According to r²SCAN+rVV10, BaHgSe2 (Amm2, No. 38) has a magnetic moment of 0.00 μB/formula unit.
At the DFT-r2SCAN level, Ti2CrN3 (P-3m1, No. 164) (remark: another spin order may be lower) shows a total magnetic moment of 2.21 μB per formula unit.